Formula, Symmetry, Method, Remark, ΔEf [eV per atom]
Hf6Ge2N, P-31m, DFT-PBEsol, -, -0.5
Cd2Zr3O8, C2/m, SevenNet-0 (machine-learned potential), -, -2.6
Au2Ag2In, C2/m, rMS-RPBEl, -, -0.1
Nb3Ta2Mo2, R-3m, r²SCAN+D3(BJ), -, -0.1
Tm3CrO6, R-3, DFT-r2SCAN, -, -3.6
CsIrHF6, P1, DFT-r2SCAN, -, -2.0
Y2Ni4AuGe3, P-4m2, DFT-r2SCAN, -, -0.6
ordered Sn0.5Ge0.5S0.5Se1.5, Pm, rVV10, -, -0.2
Hf2ZrSi2, P4/mbm, DFT-r2SCAN, -, -0.9
YAu3Ga, Pnma, DFT-r2SCAN, -, -0.6
Sc6Zr2N, C2/c, DFT-r2SCAN, -, -0.4
SnGe2SeTe2, I4/mmm, DFT-r2SCAN, -, -0.1
BeTe, F-43m, HSE06+D3, -, -0.5
Sc2CoCuGa4, Amm2, DFT-r2SCAN, -, -0.5
MgMnO3, Pnma, r²SCAN+U, -, -2.3
Al4BiAsSb2, R3m, r²SCAN+D3(BJ), -, -0.2
MnCoSb2, Pmma, DFT-r2SCAN, -, -0.1
Fr2US4, I4/mmm, r²SCAN+rVV10, -, -1.5
ZnGa2Te4, Pc, r²SCAN+rVV10, -, -0.4
GaGeAsSe, R3m, r²SCAN+rVV10, -, -0.4
Ba4Au3Br, Cmmm, DFT-r2SCAN, -, -1.1
Mn3Al2, R3, DFT-r2SCAN, -, -0.1
La2PdZn, P21/m, BLYP, doubtful: it includes the strain energy of another functional's geometry, -0.6
NiCr2GeO6, R3, r²SCAN+U, -, -2.0
MoAl3, Immm, DFT-r2SCAN, -, -0.3
NaF3, R-3m, WC, -, -1.3
Na2HfCl4Br2, C2/m, DFT (LDA), doubtful: it includes the strain energy of another functional's geometry, -1.9
Cs2TeBr4I2, I4/mmm, DFT-HSE06, -, -1.1
Zr8SnGe3, I4mm, DFT-PBEsol, -, -0.7
Chevrel Mo3Se4, -, r²SCAN+rVV10, -, -0.6
ZnTiF6, Fm-3m, MS1, -, -3.0
Fe5CoGe6, P2/m, DFT-r2SCAN, -, 0.0